Computed values

1. monoclinic tin(II) iodide (C2/m, No. 12): r²SCAN+rVV10 bulk/shear modulus ratio 2.23, vl 2.36 km/s, shear wave velocity 1.25 km/s, mean sound speed 1.40 km/s, Debye characteristic temperature 123 K, minimum lattice thermal conductivity 0.24 W m-1 K-1
2. Pt3Ga7 (Im-3m): DFT-r2SCAN interband contribution to ε2 at 0.5 eV 35, interband contribution to ε2 at 0.75 eV 31, interband contribution to ε2 at 1 eV 27, interband contribution to ε2 at 1.25 eV 30, interband contribution to ε2 at 1.5 eV 24, interband contribution to ε2 at 2 eV 22
3. trigonal CeNdGeCl2 (P3m1, No. 156): r²SCAN+rVV10 electron effective mass 0.37 mₑ
4. tetragonal SrO3 (P-421m, No. 113): DFT-HSE06 bulk elastic modulus 73 GPa
5. rhombohedral Na3Sc3PuS8 (R-3m, No. 166): r²SCAN shifted to the HSE06 gap theoretical absorption threshold measured from the band-gap energy 0.25 eV, direct absorption edge (α = 10 μm⁻¹) 3.35 eV, absorption coefficient at 589 nm from direct transitions 0.00 per μm, ideal solar conversion efficiency of a 0.5 micron thick PV cell without phonon-assisted absorption 15.8 %
6. orthorhombic LaMg5Ni2 (Immm, No. 71): DFT-r2SCAN cell volume per atom 20.7 Å³ per atom
7. orthorhombic Rh3B (Cmcm, No. 63): DFT-r2SCAN R at λ = 450 nm 62 %, R at λ = 550 nm 67 %, R at λ = 633 nm 68 %, R at λ = 650 nm 68 %
8. (10-10) trigonal NiAuIn2 surface (P-3m1, No. 164), terminated by In over NiAu: DFT-r2SCAN directionally averaged tensile surface stress -0.2 N/m
9. cubic lithium aluminum nitride (Ia-3, No. 206), substitutional Mg impurity at the Al site (Mg_Al): r²SCAN with HSE06 band edges (remark: further charges may be stable) unpaired electron number in the q = 0 state 1, unpaired electron number in the q = -1 state 0.00
10. orthorhombic Sc6Ni2Au (Immm, No. 71): DFT-r2SCAN ΔEf -0.44 eV per atom
11. monoclinic ZrO2 (P21/c), Al on Zr's site next to Mg on Zr's site: DFT-r2SCAN metastable ε(-2/-3) − Ev 0.97 eV
12. tetragonal Zr4NiP (P4/mcc, No. 124): DFT-r2SCAN ΔSC 0.37 meV, superconducting gap spread 50 %, λL 91 nm, superconducting coherence length 92 nm, electronic specific heat coefficient γ including electron-phonon enhancement 18 mJ/(K² mol of formula units), electronic density of states N(EF) for both spin directions 0.81 per eV per atom
13. orthorhombic RbScF4 (Cmcm, No. 63): DFT-r2SCAN electron DOS effective mass 7.0 mₑ, 300 K effective density of conduction-band states NC 4.6e+20 cm^-3, energy separation to the next conduction band 0.00 eV, effective mass of holes 5.2 mₑ, valence band DOS mass 5.7 mₑ, effective density of states at the valence band edge at 300 K 3.4e+20 cm^-3
14. orthorhombic MgAgAsO4 (Cmcm, No. 63): DFT-PBEsol lowest optical-branch frequency at the BZ center (negative for an imaginary mode) 51.18 cm-1, mean clamped-ion dielectric constant 4.080, directionally averaged long-wavelength refractive index 2.020
15. Ti2IrIn (P4/mmm): DFT-r2SCAN critical temperature for antiferromagnetic order 277 K, mean-field critical temperature 363 K, Curie-Weiss temperature θCW 182 K, magnon band width 519 meV
16. trigonal Cu2AuTe6 (P-31m, No. 162), constrained to the Pd2AuTe6 lattice: DFT (LDA) theoretical VBM–CBM gap 0.00 eV
17. melt-quenched amorphous Al2MgO4, substitutional Sb impurity at the Al site (Sb_Al), site-averaged: DFT-HSE06 (remark: this method missed its lab check; a learned potential made the glass; only 1 of 6 sites gave a value) 0 → -1 charge transition level above the valence band top, atoms fixed in the relaxed structure of charge state 0 6.16 eV, vertical CTL (0 → -1) depth from the CBM -0.81 eV
18. monoclinic C3H11AlOSi (C2/c, No. 15): r²SCAN+rVV10 ΔEf -0.47 eV per atom
19. monoclinic Au2Ag3 (C2/m, No. 12): HSEsol electronic DOS in a window of about ±0.4 eV centered on the Fermi energy 0.217 states/eV per atom
20. C12H18N4O6 (P21/c): r²SCAN+rVV10 electron DOS effective mass 6.0 mₑ, 300 K effective density of conduction-band states NC 3.7e+20 cm^-3, energy separation to the next conduction band 0.01 eV, effective mass of holes 11 mₑ, valence band DOS mass 7.5 mₑ, effective density of states at the valence band edge at 300 K 5.1e+20 cm^-3
21. chalcopyrite silver gallium sulfide: DFT-r2SCAN electron DOS effective mass 0.18 mₑ, 300 K effective density of conduction-band states NC 2e+18 cm^-3, energy separation to the next conduction band 1.50 eV, effective mass of holes 1.0 mₑ, valence band DOS mass 1.2 mₑ, effective density of states at the valence band edge at 300 K 3.3e+19 cm^-3
22. rhombohedral AcWN3 (R3c, No. 161): DFT-r2SCAN main component Vzz of the EFG tensor at Ac 2.27 ×10²¹ V/m², asymmetry parameter η of the Ac EFG tensor 0.00, main component Vzz of the EFG tensor at W 15.2 ×10²¹ V/m², asymmetry parameter η of the W EFG tensor 0.00, main component Vzz of the EFG tensor at N -1.13 ×10²¹ V/m², asymmetry parameter η of the N EFG tensor 0.55
23. Pb2Ti3O8 (C2/m), Pb migration by the vacancy mechanism, charge: 2, path: the easiest: HSE06 on a learned potential's paths migration energy barrier 1.01 eV
24. monoclinic Sc2Ti2O7 (C2/m, No. 12): DFT-HSE06 ΔEf -3.46 eV per atom
25. rhombohedral BaZrBi2 (R-3m, No. 166): r²SCAN+rVV10 (remark: metallic, and in good metals electrons carry most of the heat) bulk/shear modulus ratio 1.89, vl 3.28 km/s, shear wave velocity 1.83 km/s, mean sound speed 2.04 km/s, Debye characteristic temperature 187 K, minimum lattice thermal conductivity 0.37 W m-1 K-1
26. trigonal Ba2MgH6 (P-3m1, No. 164), conduction electrons: r²SCAN + spin-orbit coupling 600 K Seebeck coefficient when doped to 1e+18 carriers per cubic centimeter -601 uV/K, 600 K Seebeck coefficient when doped to 1e+19 carriers per cubic centimeter -405 uV/K, 600 K Seebeck coefficient when doped to 1e+20 carriers per cubic centimeter -225 uV/K, 600 K Seebeck coefficient when doped to 1e+21 carriers per cubic centimeter -100 uV/K
27. cubic V4Fe8Ga3Si (Pm-3m, No. 221): DFT-r2SCAN maximum magnetic moment on an individual atom 1.98 μB, magnetisation μ0M 0.00 T, spin polarization ratio at the Fermi energy (absolute value) 0.00 %
28. tetragonal La2FeN2 (I4/mmm, No. 139): DFT-r2SCAN ΔEf -1.20 eV per atom
29. monoclinic C2H16B9N (P21, No. 4): r²SCAN + spin-orbit coupling valence-band spin splitting 0.00 meV, spin-orbit-induced spin splitting in the conduction band 0.00 meV
30. cubic ordered Cd0.75Zn0.25Te (P-43m, No. 215): r²SCAN+rVV10 theoretical VBM–CBM gap 1.29 eV
31. monoclinic NaAlF5 (C2/c, No. 15): DFT-r2SCAN energy above hull (E_hull) 119 meV per atom, E_coh 4.28 eV per atom, theoretical density 2.62 g/cm^3
32. trigonal NaAgOsCl6 (P-31c, No. 163): DFT-r2SCAN size of the spin moment per osmium atom with spin-orbit interaction included 1.08 μB